compound & space group & theory & remark & result \\
\hline
Cs$_3$NaAu$_2$P$_2$ & Pm & r2SCAN+rVV10 & - & energy above hull 54 meV/atom; cohesive energy 2.80 eV/atom; density 5.71 g/cm³; formation energy with spin-orbit coupling -0.523 eV/atom \\
amorphous aluminum boron oxide (B/(Al+B) = 0.4) & - & r2SCAN+rVV10 & a learned potential made the glass & harmonic heat capacity (500 K) 1.09 J/(g K); harmonic heat capacity (600 K) 1.16 J/(g K) \\
K$_2$YPuS$_4$ & P2/m & HSE06 & - & theoretical band gap 2.06 eV \\
defect chalcopyrite ZnAl$_2$Te$_4$ & - & r²SCAN & signs depend on the cell's orientation & second-harmonic coefficient (d14) 40.1 pm/V; second-harmonic coefficient (d31) -4.95 pm/V \\